Computed values

We ran optB86b-vdW on B2 RuAl (Pm-3m) and found that its unit cell volume is 26.78 Å³, its number of formula units Z is 1 and its volume per atom is 13.39 Å³. When tantalum lead selenide (TaPbSe2) (P-6m2) is calculated with r2SCAN meta-GGA, the unit cell volume (4 atoms) is 98.61 Å³. We ran r2SCAN+rVV10 on 1T-Se2Ti (P-3m1) and found that its unit cell volume (Z = 1) is 66.06 Å³ and its volume per atom is 22.02 Å³. When intermetallic NiCuAl2 (P4/mmm) is calculated with r2SCAN meta-GGA, the unit cell volume (4 atoms) is 49.08 Å³. We ran DFT (PBE) on cubic Ge2In2O7 and found that its unit cell volume is 962.6 Å³, its number of formula units Z is 8 and its volume per atom is 10.94 Å³. We ran r2SCAN+D3(BJ)-ATM on Ba3P2Se8 (R-3m) and found that its unit cell volume (hexagonal axes) is 1130 Å³, its number of atoms in the cell is 39 and its volume per atom is 28.97 Å³. When AsSi5V3 (C2) is calculated with r2SCAN+rVV10, the unit cell volume (Z = 2) is 229.3 Å³ and the volume per atom is 12.74 Å³. When Th2ZnAl3 (P6/mmm) is calculated with r2SCAN meta-GGA, the unit cell volume (Z = 2) is 277.9 Å³ and the volume per atom is 23.16 Å³.